DFT results

trigonal Sc6O (scandium oxide) (space group P-31m), at 2 GPa | DFT-PBEsol | density of states N(E) averaged over approximately EF ± 0.2 eV 1.440 states/eV per atom
Pt3Cu2 (space group R-3m) | AM05 | density of states N(E) averaged over approximately EF ± 0.2 eV 0.826 states/eV per atom
tetragonal K2BaPtO4 (potassium barium platinum oxide) (space group I-4m2), -2% biaxial strain in the (001) plane | DFT-r2SCAN | density of states N(E) averaged over approximately EF ± 0.2 eV 1.329 states/eV per atom | E_strain 8.794 meV atom⁻¹ | ⟨σ∥⟩ (tension positive) -4.263 GPa
Mn1 Se1 Te1, two-dimensional structure, two layers, turned 180°, Se over Se | r2SCAN+rVV10 | density of states N(E) averaged over approximately EF ± 0.2 eV 0.341 states/eV per atom | spin polarisation in the vicinity of the Fermi level 76.69 % | largest local magnetic moment (spin contribution) 3.578 Bohr magnetons | bilayer binding energy 0.367 J m⁻²